Formula; Space group; Theory; Bulk modulus K [GPa]
Pd2Cu3Ag; P4/mmm; DFT-r2SCAN; 155
CsLiSnF6; P312, #149; DFT-PBEsol; 24
Pd5Ag2Au5; C2/m; DFT-r2SCAN; 156
SrRuSn2; P21/m; DFT-r2SCAN; 72